Simulation summary

- BaZnMn2F8 (P2/m, #10): r²SCAN+U electric field gradient Vzz at Ba 13.3 ×10²¹ V/m², Ba-site field-gradient asymmetry parameter 0.58, abs(CQ) for Ba 75.7 MHz, highest zero-field quadrupole resonance frequency of the Ba nuclei 39.9 MHz, electric field gradient Vzz at Zn 3.39 ×10²¹ V/m², Zn-site field-gradient asymmetry parameter 0.58
- Hg2CdF8 (P-1, #2): r²SCAN+rVV10 electric field gradient Vzz at Cd 4.06 ×10²¹ V/m², Cd-site field-gradient asymmetry parameter 0.95
- Y5In3Al (P63/mcm): r²SCAN electric field gradient Vzz at In -11.4 ×10²¹ V/m², In-site field-gradient asymmetry parameter 0.19, abs(CQ) for In 212 MHz, highest zero-field quadrupole resonance frequency of the In nuclei 35.3 MHz, electric field gradient Vzz at Al -0.08 ×10²¹ V/m², Al-site field-gradient asymmetry parameter 0.00
- Na2PbPuCl8 (P2/m): r²SCAN+U electric field gradient Vzz at Na 0.63 ×10²¹ V/m², Na-site field-gradient asymmetry parameter 0.32, abs(CQ) for Na 1.60 MHz, highest zero-field quadrupole resonance frequency of the Na nuclei 0.812 MHz, electric field gradient Vzz at Pb -36.2 ×10²¹ V/m², Pb-site field-gradient asymmetry parameter 0.30
- MoRh2Zn2 (Cmmm, #65): r²SCAN electric field gradient Vzz at Mo 1.95 ×10²¹ V/m², Mo-site field-gradient asymmetry parameter 0.65, abs(CQ) for Mo 1.04 MHz, highest zero-field quadrupole resonance frequency of the Mo nuclei 0.291 MHz, electric field gradient Vzz at Rh 4.03 ×10²¹ V/m², Rh-site field-gradient asymmetry parameter 0.29
- KPuTiO6 (P-31c, #163): r²SCAN+U electric field gradient Vzz at K -1.76 ×10²¹ V/m², K-site field-gradient asymmetry parameter 0.00, abs(CQ) for K 2.57 MHz, highest zero-field quadrupole resonance frequency of the K nuclei 1.28 MHz, electric field gradient Vzz at Ti 0.67 ×10²¹ V/m², Ti-site field-gradient asymmetry parameter 0.00
- Hf3Rh2CuZn3 (P-62m, #189): r²SCAN electric field gradient Vzz at Cu 2.43 ×10²¹ V/m², Cu-site field-gradient asymmetry parameter 0.00, abs(CQ) for Cu 12.9 MHz, highest zero-field quadrupole resonance frequency of the Cu nuclei 6.47 MHz, electric field gradient Vzz at Zn 2.22 ×10²¹ V/m², Zn-site field-gradient asymmetry parameter 0.85
- Sc3PTe2 (C2/m): r²SCAN electric field gradient Vzz at P -0.14 ×10²¹ V/m², P-site field-gradient asymmetry parameter 0.87
- BaCuSn2 (Cmcm, #63): r²SCAN electric field gradient Vzz at Ba 5.47 ×10²¹ V/m², Ba-site field-gradient asymmetry parameter 0.52, abs(CQ) for Ba 31.2 MHz, highest zero-field quadrupole resonance frequency of the Ba nuclei 16.3 MHz, electric field gradient Vzz at Cu 1.15 ×10²¹ V/m², Cu-site field-gradient asymmetry parameter 0.01
- C14H8N2 (P21/c): r²SCAN+rVV10 electric field gradient Vzz at N -10.2 ×10²¹ V/m², N-site field-gradient asymmetry parameter 0.34, abs(CQ) for N 5.04 MHz, highest zero-field quadrupole resonance frequency of the N nuclei 4.21 MHz
- Hf2Fe2Ge2C (C2/m): r²SCAN electric field gradient Vzz at Hf 11.2 ×10²¹ V/m², Hf-site field-gradient asymmetry parameter 0.55, abs(CQ) for Hf 909 MHz, highest zero-field quadrupole resonance frequency of the Hf nuclei 189 MHz, electric field gradient Vzz at Fe -5.24 ×10²¹ V/m², Fe-site field-gradient asymmetry parameter 0.69
- Hf2Ni3Ag (P4mm, #99): r²SCAN electric field gradient Vzz at Ag -4.22 ×10²¹ V/m², Ag-site field-gradient asymmetry parameter 0.00
- Ba2SrPt2 (P4/mbm, #127): r²SCAN electric field gradient Vzz at Ba -5.88 ×10²¹ V/m², Ba-site field-gradient asymmetry parameter 0.52, abs(CQ) for Ba 33.5 MHz, highest zero-field quadrupole resonance frequency of the Ba nuclei 17.5 MHz, electric field gradient Vzz at Sr 4.37 ×10²¹ V/m², Sr-site field-gradient asymmetry parameter 0.00
- CuSe2Cl (P21/c, #14): r²SCAN+rVV10 electric field gradient Vzz at Cu 4.43 ×10²¹ V/m², Cu-site field-gradient asymmetry parameter 0.32, abs(CQ) for Cu 23.5 MHz, highest zero-field quadrupole resonance frequency of the Cu nuclei 12.0 MHz, electric field gradient Vzz at Cl -6.97 ×10²¹ V/m², Cl-site field-gradient asymmetry parameter 0.92
- Bi2PdZrO6 (C2, #5): r²SCAN electric field gradient Vzz at Bi 20.1 ×10²¹ V/m², Bi-site field-gradient asymmetry parameter 0.85, abs(CQ) for Bi 205 MHz, highest zero-field quadrupole resonance frequency of the Bi nuclei 32.0 MHz, electric field gradient Vzz at Zr -7.04 ×10²¹ V/m², Zr-site field-gradient asymmetry parameter 0.87
- Nb3V2Ru (Cmmm, #65): r²SCAN electric field gradient Vzz at V -1.32 ×10²¹ V/m², V-site field-gradient asymmetry parameter 0.09, abs(CQ) for V 1.66 MHz, highest zero-field quadrupole resonance frequency of the V nuclei 0.356 MHz, electric field gradient Vzz at Ru 5.78 ×10²¹ V/m², Ru-site field-gradient asymmetry parameter 0.04
- Sr2ZnAl (P21/m, #11): r²SCAN electric field gradient Vzz at Zn -7.33 ×10²¹ V/m², Zn-site field-gradient asymmetry parameter 0.13, abs(CQ) for Zn 21.6 MHz, highest zero-field quadrupole resonance frequency of the Zn nuclei 6.46 MHz, electric field gradient Vzz at Al 1.99 ×10²¹ V/m², Al-site field-gradient asymmetry parameter 0.74
- sanguite (potassium trichloridocuprate(II)) (P21/c, #14): r²SCAN+U electric field gradient Vzz at K -1.41 ×10²¹ V/m², K-site field-gradient asymmetry parameter 0.82, abs(CQ) for K 2.05 MHz, highest zero-field quadrupole resonance frequency of the K nuclei 1.14 MHz, electric field gradient Vzz at Cu -13.0 ×10²¹ V/m², Cu-site field-gradient asymmetry parameter 0.03
- RaMnSbF (P4/nmm): r²SCAN+rVV10 electric field gradient Vzz at Ra 5.78 ×10²¹ V/m², Ra-site field-gradient asymmetry parameter 0.00, electric field gradient Vzz at Mn 1.30 ×10²¹ V/m², Mn-site field-gradient asymmetry parameter 0.00, abs(CQ) for Mn 10.4 MHz, highest zero-field quadrupole resonance frequency of the Mn nuclei 3.11 MHz
- NbCrSi4 (C2/m): r²SCAN electric field gradient Vzz at Nb 6.19 ×10²¹ V/m², Nb-site field-gradient asymmetry parameter 0.58, abs(CQ) for Nb 47.9 MHz, highest zero-field quadrupole resonance frequency of the Nb nuclei 7.75 MHz, electric field gradient Vzz at Cr 2.29 ×10²¹ V/m², Cr-site field-gradient asymmetry parameter 0.64
- V5P3 (P63/mcm): r²SCAN electric field gradient Vzz at P 3.63 ×10²¹ V/m², P-site field-gradient asymmetry parameter 0.34
- Ni3Rh3Pt (R-3, #148): r²SCAN electric field gradient Vzz at Ni 1.32 ×10²¹ V/m², Ni-site field-gradient asymmetry parameter 0.22, abs(CQ) for Ni 5.15 MHz, highest zero-field quadrupole resonance frequency of the Ni nuclei 2.60 MHz, electric field gradient Vzz at Rh 1.33 ×10²¹ V/m²
- K3AlBi2 (Ibam, #72): r²SCAN+rVV10 electric field gradient Vzz at Al -0.22 ×10²¹ V/m², Al-site field-gradient asymmetry parameter 0.57, abs(CQ) for Al 0.775 MHz, highest zero-field quadrupole resonance frequency of the Al nuclei 0.220 MHz, electric field gradient Vzz at Bi -40.3 ×10²¹ V/m², Bi-site field-gradient asymmetry parameter 0.23
- CaIrGaSn (C2/m, #12): r²SCAN electric field gradient Vzz at Ca -3.61 ×10²¹ V/m², Ca-site field-gradient asymmetry parameter 0.77, abs(CQ) for Ca 3.56 MHz, highest zero-field quadrupole resonance frequency of the Ca nuclei 0.715 MHz, electric field gradient Vzz at Ga 9.17 ×10²¹ V/m², Ga-site field-gradient asymmetry parameter 0.21